First-principles data

LiLaSn2 [Cmcm] | PBEsol + spin-orbit coupling | plasma energy (a): 3.4 eV | plasma energy (b): 1.7 eV | plasma energy (c): 3.4 eV